Simulation summary

r2SCAN run on monoclinic beryllium arsenide BeAs₂ in P2₁/c, no. 14, calculated at 300 K finished: median heat-carrier MFP = 380 nm, median velocity of the phonons responsible for heat conduction = 2.9 km s⁻¹, κ-weighted median phonon relaxation time = 120 ps
r2SCAN+rVV10 run on monoclinic ordered SrTe₀.₇₅Se₀.₂₅ in P2/c, no. 13, calculated at 600 K finished: median heat-carrier MFP = 16 nm, median velocity of the phonons responsible for heat conduction = 1.8 km s⁻¹, κ-weighted median phonon relaxation time = 8.0 ps
r2SCAN+rVV10 run on tetragonal zinc indium selenide ZnIn₂Se₄ in I-4, no. 82, calculated at 300 K finished: median heat-carrier MFP = 69 nm, median velocity of the phonons responsible for heat conduction = 1.7 km s⁻¹, κ-weighted median phonon relaxation time = 36 ps
r2SCAN run on rhombohedral calcium molybdenum oxide Ca₃MoO₆ in R-3, no. 148, calculated at 600 K finished: median heat-carrier MFP = 22 nm, median velocity of the phonons responsible for heat conduction = 3.4 km s⁻¹, κ-weighted median phonon relaxation time = 5.9 ps
r2SCAN run on orthorhombic ordered K₀.₇₅Li₀.₂₅Si in Pnma, no. 62, calculated at 300 K finished: median heat-carrier MFP = 8.4 nm, median velocity of the phonons responsible for heat conduction = 2.1 km s⁻¹, κ-weighted median phonon relaxation time = 3.3 ps
r2SCAN run on Ruddlesden-Popper ZrBa₂O₄ in I4/mmm, no. 139, calculated at 300 K finished: median heat-carrier MFP = 13 nm, median velocity of the phonons responsible for heat conduction = 2.9 km s⁻¹, κ-weighted median phonon relaxation time = 4.1 ps
r2SCAN+U run on CrSiF6 in P-1, at 600 K finished: median heat-carrier MFP = 3.7 nm, median velocity of the phonons responsible for heat conduction = 3.0 km s⁻¹, κ-weighted median phonon relaxation time = 1.2 ps
r2SCAN run on orthorhombic lithium calcium arsenide LiCaAs in Pnma, no. 62, calculated at 300 K finished: median heat-carrier MFP = 24 nm, median velocity of the phonons responsible for heat conduction = 2.8 km s⁻¹, κ-weighted median phonon relaxation time = 9.0 ps
r2SCAN run on SrDy2O4 in Pnma, at 600 K finished: median heat-carrier MFP = 12 nm, median velocity of the phonons responsible for heat conduction = 2.6 km s⁻¹, κ-weighted median phonon relaxation time = 3.8 ps
r2SCAN+U+rVV10 run on Cs3Fe2Br9 in P63/mmc, at 300 K finished: median heat-carrier MFP = 11 nm, median velocity of the phonons responsible for heat conduction = 1.3 km s⁻¹, κ-weighted median phonon relaxation time = 7.0 ps
r2SCAN run on half-Heusler GaLiSi, calculated at 300 K finished: median heat-carrier MFP = 79 nm, median velocity of the phonons responsible for heat conduction = 3.3 km s⁻¹, κ-weighted median phonon relaxation time = 16 ps
r2SCAN+U run on monoclinic Fe₆O₇F₅ in C2, no. 5, calculated at 600 K finished: median heat-carrier MFP = 9.7 nm, median velocity of the phonons responsible for heat conduction = 3.5 km s⁻¹, κ-weighted median phonon relaxation time = 2.2 ps
r2SCAN run on AuAlS2 in P63/mmc, at 300 K finished: median heat-carrier MFP = 73 nm, median velocity of the phonons responsible for heat conduction = 3.4 km s⁻¹, κ-weighted median phonon relaxation time = 22 ps
r2SCAN+rVV10 run on tetragonal Ti₂Y₂O₅Te₂ in I4/mmm, no. 139, calculated at 600 K finished: median heat-carrier MFP = 13 nm, median velocity of the phonons responsible for heat conduction = 2.5 km s⁻¹, κ-weighted median phonon relaxation time = 5.0 ps
r2SCAN+U run on triple perovskite Nb₂CoBa₃O₉, calculated at 600 K finished: median heat-carrier MFP = 11 nm, median velocity of the phonons responsible for heat conduction = 2.9 km s⁻¹, κ-weighted median phonon relaxation time = 3.2 ps
r2SCAN run on orthorhombic Cd₂GeP₄ in Pnma, no. 62, calculated at 300 K finished: median heat-carrier MFP = 98 nm, median velocity of the phonons responsible for heat conduction = 2.2 km s⁻¹, κ-weighted median phonon relaxation time = 46 ps